Computed values

When Ca2InAl (P4/mmm) is calculated with DFT-r2SCAN, the absorptive part of the interband relative permittivity at 0.5 eV is 3.5, the absorptive part of the interband relative permittivity at 0.75 eV is 4.6, the absorptive part of the interband relative permittivity at 1 eV is 11, the absorptive part of the interband relative permittivity at 1.25 eV is 13, the absorptive part of the interband relative permittivity at 1.5 eV is 19 and the absorptive part of the interband relative permittivity at 2 eV is 14.
We ran DFT-r2SCAN on TiRhCu (Pnma) and found that its absorptive part of the interband relative permittivity at 0.5 eV is 62, its absorptive part of the interband relative permittivity at 0.75 eV is 43, its absorptive part of the interband relative permittivity at 1 eV is 41, its absorptive part of the interband relative permittivity at 1.25 eV is 34, its absorptive part of the interband relative permittivity at 1.5 eV is 26 and its absorptive part of the interband relative permittivity at 2 eV is 25.
When Ca4SiAs (P4/mmm, no. 123) is calculated with DFT-r2SCAN, the absorptive part of the interband relative permittivity at 3 eV is 7.3 and the absorptive part of the interband relative permittivity at 5 eV is 7.5.
When YNiAl6 (P4/mmm) is calculated with DFT-r2SCAN, the absorptive part of the interband relative permittivity at 0.5 eV is 39, the absorptive part of the interband relative permittivity at 0.75 eV is 43, the absorptive part of the interband relative permittivity at 1 eV is 39, the absorptive part of the interband relative permittivity at 1.25 eV is 30, the absorptive part of the interband relative permittivity at 1.5 eV is 29 and the absorptive part of the interband relative permittivity at 2 eV is 26.
When SrNiGeSi2 (I4mm, no. 107) is calculated with DFT-r2SCAN, the absorptive part of the interband relative permittivity at 3 eV is 17 and the absorptive part of the interband relative permittivity at 5 eV is 11.
When La2RhAgIn (P21/m, no. 11) is calculated with DFT-r2SCAN, the absorptive part of the interband relative permittivity at 3 eV is 14 and the absorptive part of the interband relative permittivity at 5 eV is 6.6.
When Ta6NiAl2 (P-62m, no. 189) is calculated with DFT-r2SCAN, the absorptive part of the interband relative permittivity at 0.5 eV is 40, the absorptive part of the interband relative permittivity at 0.75 eV is 27, the absorptive part of the interband relative permittivity at 1 eV is 37, the absorptive part of the interband relative permittivity at 1.25 eV is 36, the absorptive part of the interband relative permittivity at 1.5 eV is 30 and the absorptive part of the interband relative permittivity at 2 eV is 25.
When Nb8Ni2PdSb4 (I-42m) is calculated with DFT-r2SCAN, the absorptive part of the interband relative permittivity at 0.5 eV is 76, the absorptive part of the interband relative permittivity at 0.75 eV is 54, the absorptive part of the interband relative permittivity at 1 eV is 38, the absorptive part of the interband relative permittivity at 1.25 eV is 35, the absorptive part of the interband relative permittivity at 1.5 eV is 29 and the absorptive part of the interband relative permittivity at 2 eV is 23.
We ran DFT-r2SCAN on Ni4AuSe8 (F-43m, no. 216) and found that its absorptive part of the interband relative permittivity at 3 eV is 9.2 and its absorptive part of the interband relative permittivity at 5 eV is 3.6.
We ran DFT-r2SCAN on ScAuZn11 (C2/m, no. 12) and found that its absorptive part of the interband relative permittivity at 0.5 eV is 90, its absorptive part of the interband relative permittivity at 0.75 eV is 56, its absorptive part of the interband relative permittivity at 1 eV is 42, its absorptive part of the interband relative permittivity at 1.25 eV is 30, its absorptive part of the interband relative permittivity at 1.5 eV is 28 and its absorptive part of the interband relative permittivity at 2 eV is 23.
When SrSbAs (Pm) is calculated with r2SCAN+rVV10, the absorptive part of the interband relative permittivity at 3 eV is 17 and the absorptive part of the interband relative permittivity at 5 eV is 9.1.
We ran DFT-r2SCAN on Pd12Bi3Te (P4/mmm, no. 123) and found that its absorptive part of the interband relative permittivity at 3 eV is 12 and its absorptive part of the interband relative permittivity at 5 eV is 7.6.
We ran DFT-r2SCAN on Sc2AgGa9 (P4/mmm, no. 123) and found that its absorptive part of the interband relative permittivity at 0.5 eV is 105, its absorptive part of the interband relative permittivity at 0.75 eV is 78, its absorptive part of the interband relative permittivity at 1 eV is 73, its absorptive part of the interband relative permittivity at 1.25 eV is 61, its absorptive part of the interband relative permittivity at 1.5 eV is 60 and its absorptive part of the interband relative permittivity at 2 eV is 34.
When Sr2Pt4Ga3Sn (P-4m2) is calculated with DFT-r2SCAN, the absorptive part of the interband relative permittivity at 3 eV is 6.6 and the absorptive part of the interband relative permittivity at 5 eV is 5.4.
When Sc2Pt2Sn (P4/mbm, no. 127) is calculated with DFT-r2SCAN, the absorptive part of the interband relative permittivity at 3 eV is 15 and the absorptive part of the interband relative permittivity at 5 eV is 9.7.
When Ba3PdAu (Amm2) is calculated with DFT-r2SCAN, the absorptive part of the interband relative permittivity at 0.5 eV is 52, the absorptive part of the interband relative permittivity at 0.75 eV is 29, the absorptive part of the interband relative permittivity at 1 eV is 23, the absorptive part of the interband relative permittivity at 1.25 eV is 18, the absorptive part of the interband relative permittivity at 1.5 eV is 13 and the absorptive part of the interband relative permittivity at 2 eV is 8.5.
When TaPd6Cu (P4/mmm, no. 123) is calculated with DFT-r2SCAN, the absorptive part of the interband relative permittivity at 0.5 eV is 36, the absorptive part of the interband relative permittivity at 0.75 eV is 37, the absorptive part of the interband relative permittivity at 1 eV is 29, the absorptive part of the interband relative permittivity at 1.25 eV is 23, the absorptive part of the interband relative permittivity at 1.5 eV is 33 and the absorptive part of the interband relative permittivity at 2 eV is 35.
When NiAgZn6 (P4/mmm, no. 123) is calculated with DFT-r2SCAN, the absorptive part of the interband relative permittivity at 0.5 eV is 119, the absorptive part of the interband relative permittivity at 0.75 eV is 24, the absorptive part of the interband relative permittivity at 1 eV is 9.1, the absorptive part of the interband relative permittivity at 1.25 eV is 8.1, the absorptive part of the interband relative permittivity at 1.5 eV is 20 and the absorptive part of the interband relative permittivity at 2 eV is 20.
When Mg5Rh2Pd (Pbam, no. 55) is calculated with DFT-r2SCAN, the absorptive part of the interband relative permittivity at 3 eV is 10 and the absorptive part of the interband relative permittivity at 5 eV is 4.1.
We ran r2SCAN+rVV10 on La4SiTe2Se (P2/m) and found that its absorptive part of the interband relative permittivity at 0.5 eV is 14, its absorptive part of the interband relative permittivity at 0.75 eV is 9.7, its absorptive part of the interband relative permittivity at 1 eV is 4.6, its absorptive part of the interband relative permittivity at 1.25 eV is 3.6, its absorptive part of the interband relative permittivity at 1.5 eV is 5.7 and its absorptive part of the interband relative permittivity at 2 eV is 5.6.
When Mg2Rh4Zn3 (C2/m) is calculated with DFT-r2SCAN, the absorptive part of the interband relative permittivity at 3 eV is 10 and the absorptive part of the interband relative permittivity at 5 eV is 6.0.
We ran DFT-r2SCAN on NiAuZn (I4mm, no. 107) and found that its absorptive part of the interband relative permittivity at 0.5 eV is 71, its absorptive part of the interband relative permittivity at 0.75 eV is 40, its absorptive part of the interband relative permittivity at 1 eV is 28, its absorptive part of the interband relative permittivity at 1.25 eV is 21, its absorptive part of the interband relative permittivity at 1.5 eV is 15 and its absorptive part of the interband relative permittivity at 2 eV is 12.
When Au2ZnGa8 (C2/m) is calculated with DFT-r2SCAN, the absorptive part of the interband relative permittivity at 3 eV is 16 and the absorptive part of the interband relative permittivity at 5 eV is 3.5.
We ran DFT-r2SCAN on Ca2Pt6SiB (R-3m) and found that its absorptive part of the interband relative permittivity at 0.5 eV is 42, its absorptive part of the interband relative permittivity at 0.75 eV is 31, its absorptive part of the interband relative permittivity at 1 eV is 27, its absorptive part of the interband relative permittivity at 1.25 eV is 31, its absorptive part of the interband relative permittivity at 1.5 eV is 29 and its absorptive part of the interband relative permittivity at 2 eV is 20.
We ran DFT-r2SCAN on MoMnAl2 (P4mm, no. 99) and found that its absorptive part of the interband relative permittivity at 3 eV is 29 and its absorptive part of the interband relative permittivity at 5 eV is 11.
When La2NiRh3As4 (P-4m2, no. 115) is calculated with DFT-r2SCAN, the absorptive part of the interband relative permittivity at 0.5 eV is 77, the absorptive part of the interband relative permittivity at 0.75 eV is 37, the absorptive part of the interband relative permittivity at 1 eV is 26, the absorptive part of the interband relative permittivity at 1.25 eV is 25, the absorptive part of the interband relative permittivity at 1.5 eV is 16 and the absorptive part of the interband relative permittivity at 2 eV is 11.
When Sn3Se4 (R-3m, no. 166) is calculated with r2SCAN+rVV10, the absorptive part of the interband relative permittivity at 3 eV is 21 and the absorptive part of the interband relative permittivity at 5 eV is 9.1.
When Mg3Rh2Si (Fd-3m, no. 227) is calculated with DFT-r2SCAN, the absorptive part of the interband relative permittivity at 0.5 eV is 60, the absorptive part of the interband relative permittivity at 0.75 eV is 34, the absorptive part of the interband relative permittivity at 1 eV is 29, the absorptive part of the interband relative permittivity at 1.25 eV is 24, the absorptive part of the interband relative permittivity at 1.5 eV is 23 and the absorptive part of the interband relative permittivity at 2 eV is 23.
When Ca2Pt3CuAs4 (P-4m2, no. 115) is calculated with DFT-r2SCAN, the absorptive part of the interband relative permittivity at 0.5 eV is 36, the absorptive part of the interband relative permittivity at 0.75 eV is 41, the absorptive part of the interband relative permittivity at 1 eV is 39, the absorptive part of the interband relative permittivity at 1.25 eV is 28, the absorptive part of the interband relative permittivity at 1.5 eV is 21 and the absorptive part of the interband relative permittivity at 2 eV is 8.1.
When TmTe2 (P4/nmm, no. 129) is calculated with r2SCAN+rVV10, the absorptive part of the interband relative permittivity at 3 eV is 11 and the absorptive part of the interband relative permittivity at 5 eV is 12.
When titanium(II) telluride (P63/mmc, no. 194) is calculated with DFT-r2SCAN, the absorptive part of the interband relative permittivity at 0.5 eV is 37, the absorptive part of the interband relative permittivity at 0.75 eV is 23, the absorptive part of the interband relative permittivity at 1 eV is 19, the absorptive part of the interband relative permittivity at 1.25 eV is 18, the absorptive part of the interband relative permittivity at 1.5 eV is 12 and the absorptive part of the interband relative permittivity at 2 eV is 8.2.
We ran DFT-r2SCAN on Y3Ni2Ag (P4/mmm) and found that its absorptive part of the interband relative permittivity at 0.5 eV is 39, its absorptive part of the interband relative permittivity at 0.75 eV is 21, its absorptive part of the interband relative permittivity at 1 eV is 18, its absorptive part of the interband relative permittivity at 1.25 eV is 15, its absorptive part of the interband relative permittivity at 1.5 eV is 11 and its absorptive part of the interband relative permittivity at 2 eV is 8.2.